First-principles data

1. cubic RhVSb [F-43m]: r²SCAN net moment 0.00 μB/atom
2. zinc-blende GaAs [F-43m], Cu on Ga's site next to Te on As's site: HSE binding energy (positive if they attract) (Cu_Ga(-1) + Te_As(+1) → Cu_Ga–Te_As(0)) 0.63 eV, binding energy (positive if they attract) (Cu_Ga(-2) + Te_As(+1) → Cu_Ga–Te_As(-1)) 0.89 eV
3. monoclinic AuPdSe4 [P2/m]: r²SCAN nearest neighbours (Se–Se) 2.35 Å, nearest neighbours (Au–Se) 2.52 Å, nearest neighbours (Pd–Se) 2.54 Å
4. rhombohedral TaSeS [R3m]: r²SCAN+rVV10 interband ε2 (3 eV) 6.2, interband ε2 (5 eV) 9.6
5. GaSb, (Be_Ga + Zn_Ga) complex: HSE (remark: shallow levels aren't counted) only stable charge -2 e
6. monoclinic GaCd2CuS4 [Cm]: HSE volume 23.0 Å³/atom
7. cubic RhAsSe [P213]: GGA-PBEsol lowest optical phonon at the zone centre (negative if imaginary) 123.0 cm⁻¹, mean electronic relative permittivity 21.13, long-wavelength refractive index (mean over directions) 4.596, birefringence (extraordinary less ordinary index) 0.000
8. tetragonal AgYF4 [P4/mmm]: PET-MAD-S 1.6 (machine-learned potential) volume 14.1 Å³/atom